DFT results

At the DFT (r2SCAN) level, ScNiSi2 (space group Immm) shows a convex hull distance ΔE_hull of 24 meV/atom, an E_coh per atom of 5.25 eV atom⁻¹, a DOS at the Fermi level of 0.36 per eV per atom, a γ_band of 3.36 mJ/(mol K²) and a mass per unit volume of 4.51 g/cm^3.
At the DFT (r2SCAN) level, HfNiRuZn (space group Pmmm) shows a convex hull distance ΔE_hull of 94 meV/atom, an E_coh per atom of 5.16 eV atom⁻¹, a DOS at the Fermi level of 0.17 per eV per atom, a γ_band of 1.64 mJ/(mol K²), a mass per unit volume of 11.74 g/cm^3 and a formation energy with SOC of -0.469 eV atom⁻¹.
According to r²SCAN+rVV10, BaAuAmSe3 (space group Cmcm) has a convex hull distance ΔE_hull of 0.0 meV/atom, an E_coh per atom of 4.39 eV atom⁻¹, a DOS at the Fermi level of 0.57 per eV per atom, a γ_band of 8.10 mJ/(mol K²), a mass per unit volume of 8.34 g/cm^3 and a formation energy with SOC of -1.608 eV atom⁻¹.
According to DFT (r2SCAN), ScTiNi4 (space group F-43m) has a convex hull distance ΔE_hull of 78 meV/atom, an E_coh per atom of 4.95 eV atom⁻¹, a DOS at the Fermi level of 0.84 per eV per atom, a γ_band of 11.88 mJ/(mol K²) and a mass per unit volume of 7.08 g/cm^3.
At the DFT (r2SCAN) level, Hf3CoSi3 (space group C2/m) shows a convex hull distance ΔE_hull of 0.0 meV/atom, an E_coh per atom of 6.25 eV atom⁻¹, a DOS at the Fermi level of 0.35 per eV per atom, a γ_band of 5.88 mJ/(mol K²), a mass per unit volume of 10.15 g/cm^3 and a formation energy with SOC of -0.847 eV atom⁻¹.
At the DFT (r2SCAN) level, Ba3Mg4Pd4 (space group Immm) shows a convex hull distance ΔE_hull of 44 meV/atom, an E_coh per atom of 3.17 eV atom⁻¹, a DOS at the Fermi level of 0.41 per eV per atom, a γ_band of 10.7 mJ/(mol K²) and a mass per unit volume of 5.57 g/cm^3.
At the DFT (r2SCAN) level, Ti2NiPd (space group Pm) shows a convex hull distance ΔE_hull of 62 meV/atom, an E_coh per atom of 4.95 eV atom⁻¹, a DOS at the Fermi level of 0.86 per eV per atom, a γ_band of 8.08 mJ/(mol K²) and a mass per unit volume of 7.48 g/cm^3.
At the DFT (r2SCAN) level, Ag4AuGa3 (space group I4/mmm) shows a convex hull distance ΔE_hull of 107 meV/atom, an E_coh per atom of 2.91 eV atom⁻¹, a DOS at the Fermi level of 0.30 per eV per atom, a γ_band of 5.68 mJ/(mol K²), a mass per unit volume of 10.25 g/cm^3 and a formation energy with SOC of 0.014 eV atom⁻¹.
According to DFT (r2SCAN), ScIn2Sn (space group P4/mmm) has a convex hull distance ΔE_hull of 38 meV/atom, an E_coh per atom of 3.37 eV atom⁻¹, a DOS at the Fermi level of 0.45 per eV per atom, a γ_band of 4.24 mJ/(mol K²), a mass per unit volume of 7.02 g/cm^3 and a formation energy with SOC of -0.346 eV atom⁻¹.
According to DFT (r2SCAN), Ba2Ir2In3 (space group C2/m) has a convex hull distance ΔE_hull of 63 meV/atom, an E_coh per atom of 4.09 eV atom⁻¹, a DOS at the Fermi level of 0.40 per eV per atom, a γ_band of 6.65 mJ/(mol K²), a mass per unit volume of 9.06 g/cm^3 and a formation energy with SOC of -0.432 eV atom⁻¹.
At the DFT (r2SCAN) level, Rh2AuZn9 (space group P4/mmm) shows a convex hull distance ΔE_hull of 24 meV/atom, an E_coh per atom of 2.59 eV atom⁻¹, a DOS at the Fermi level of 0.28 per eV per atom, a γ_band of 7.9 mJ/(mol K²), a mass per unit volume of 9.86 g/cm^3 and a formation energy with SOC of -0.295 eV atom⁻¹.
At the r²SCAN+rVV10 level, AuNb2Se4 (space group P3m1) shows a convex hull distance ΔE_hull of 116 meV/atom, an E_coh per atom of 4.77 eV atom⁻¹, a DOS at the Fermi level of 0.48 per eV per atom, a γ_band of 7.98 mJ/(mol K²), a mass per unit volume of 7.81 g/cm^3 and a formation energy with SOC of -0.740 eV atom⁻¹.
At the DFT (r2SCAN) level, CaAgZn (space group Pnma) shows a convex hull distance ΔE_hull of 0.0 meV/atom, an E_coh per atom of 2.44 eV atom⁻¹, a DOS at the Fermi level of 0.55 per eV per atom, a γ_band of 3.90 mJ/(mol K²) and a mass per unit volume of 5.42 g/cm^3.
At the DFT (r2SCAN) level, CeGeO (space group I4/mmm) shows a convex hull distance ΔE_hull of 73 meV/atom, an E_coh per atom of 5.79 eV atom⁻¹, a DOS at the Fermi level of 0.27 per eV per atom, a γ_band of 1.89 mJ/(mol K²) and a mass per unit volume of 6.48 g/cm^3.
At the DFT (r2SCAN) level, Sc2WRh5B2 (space group P4/mbm) shows a convex hull distance ΔE_hull of 84 meV/atom, an E_coh per atom of 6.24 eV atom⁻¹, a DOS at the Fermi level of 0.58 per eV per atom, a γ_band of 13.7 mJ/(mol K²), a mass per unit volume of 9.93 g/cm^3 and a formation energy with SOC of -0.672 eV atom⁻¹.
According to DFT (r2SCAN), CaAgGa3 (space group I4mm) has a convex hull distance ΔE_hull of 26 meV/atom, an E_coh per atom of 3.07 eV atom⁻¹, a DOS at the Fermi level of 0.35 per eV per atom, a γ_band of 4.10 mJ/(mol K²) and a mass per unit volume of 5.95 g/cm^3.